Crystal & Space group & Method & Result \\
\hline
Al1 Li2 Mg1 & F-43m, #216 & PBE & volume of the unit cell (Z = 4) 291.7 Å³; volume per atom 18.23 Å³ \\
P1 Ru2 Sb3 & Pm, #6 & r2SCAN & volume of the unit cell 118.7 Å³; number of formula units Z 1; volume per atom 19.78 Å³ \\
O6 S1 W1 & P4/mmm, #123 & PBE & volume of the unit cell 99.31 Å³; number of formula units Z 1 \\
B1 N5 Sc4 & R-3m, #166 & r2SCAN & volume of the unit cell (hexagonal axes) 343.2 Å³; number of formula units Z 3 \\
Nb1 O4 W1 & Cmmm, #65 & PBE & volume of the unit cell 139.8 Å³; number of atoms in the cell 12; volume per atom 11.65 Å³ \\
ordered GaP0.6As0.4 & I-4m2, #119 & PBE & volume of the unit cell (20 atoms) 439.1 Å³ \\
delta-tantalum mononitride & Fm-3m, #225 & r2SCAN & volume of the unit cell (8 atoms) 85.12 Å³ \\
Ga5P4As & I-4m2 & PBEsol & volume of the unit cell 411.4 Å³; number of formula units Z 2 \\
KGeSb & P3m1 & HSE06 & volume of the unit cell (3 atoms) 96.43 Å³ \\
Au7 Rb4 Sn2 & R-3m, #166 & r2SCAN & volume of the unit cell (hexagonal axes) 1187 Å³; number of atoms in the cell 39 \\
Ru8 W1 & I4/mmm, #139 & PBEsol & volume of the unit cell (Z = 2) 245.5 Å³; volume per atom 13.64 Å³ \\
YHf2B6 & P6/mmm & r2SCAN & volume of the unit cell 94.91 Å³; number of formula units Z 1 \\
Ge1 O2 Sn1 & Pc, #7 & r²SCAN+rVV10 & volume of the unit cell 138.2 Å³; number of formula units Z 2; volume per atom 17.28 Å³ \\
Cs1 F6 Ga1 Ni1 & P312, #149 & r²SCAN+U & volume of the unit cell (Z = 1) 155.9 Å³; volume per atom 17.32 Å³ \\
Cd1 Sb2 Sn1 & I-42d, #122 & PBEsol & volume of the unit cell 547.7 Å³; number of atoms in the cell 16; volume per atom 34.23 Å³ \\
Al2 Lu1 O6 Y1 & Imm2, #44 & r2SCAN & volume of the unit cell (20 atoms) 200.3 Å³ \\
O6 Sr2 Ti1 Zr1 & Amm2, #38 & PBEsol & volume of the unit cell 259.9 Å³; number of formula units Z 2; volume per atom 12.99 Å³ \\
NiRu & R-3m & optB88-vdW & volume of the unit cell (hexagonal axes) 74.76 Å³; number of atoms in the cell 6 \\
C12H15ClO3S & C2, #5 & r²SCAN+rVV10 & volume of the unit cell (Z = 4) 1229 Å³ \\
Mg2AuZn & Cmcm & r2SCAN & volume of the unit cell (Z = 4) 286.4 Å³; volume per atom 17.90 Å³ \\
Np2H4S & R-3m & r2SCAN & volume of the unit cell (hexagonal axes) 270.7 Å³; number of formula units Z 3 \\
Ag1 O6 P1 Sc2 & Pna21, #33 & r²SCAN+rVV10 & volume of the unit cell (40 atoms) 464.4 Å³; volume per atom 11.61 Å³ \\
calcite-type ferric borate & R-3c, #167 & r²SCANh & volume of the unit cell (hexagonal axes) 266.7 Å³; number of formula units Z 6 \\
ordered GaTe0.5Se0.5 & Pm, #6 & optB88-vdW & volume of the unit cell (8 atoms) 227.3 Å³ \\
Al2 Pd1 Pt1 & P4/mmm, #123 & HSE06 & volume of the unit cell (4 atoms) 57.22 Å³ \\
Ca1 Mn1 S4 Si1 & Pmn21, #31 & r2SCAN & volume of the unit cell 355.3 Å³; number of formula units Z 2 \\
As4 Ga5 P1 & I-4, #82 & LDA & volume of the unit cell 431.5 Å³; number of formula units Z 2 \\
Ba12Au6In & Im-3 & r2SCAN & volume of the unit cell 1560 Å³; number of atoms in the cell 38; volume per atom 41.05 Å³ \\
Ac1 Co1 Pb2 & Cmcm, #63 & PBEsol & volume of the unit cell 411.8 Å³; number of formula units Z 4 \\
Ni1 Pb3 Zr5 & P63/mcm, #193 & r2SCAN & volume of the unit cell (Z = 2) 392.0 Å³ \\
Co1 Rh1 Ti2 & P4/mmm, #123 & r2SCAN & volume of the unit cell 56.20 Å³; number of formula units Z 1; volume per atom 14.05 Å³ \\
Al1 Cu1 Hg2 Te4 & Pmn21, #31 & r2SCAN & volume of the unit cell 498.7 Å³; number of formula units Z 2 \\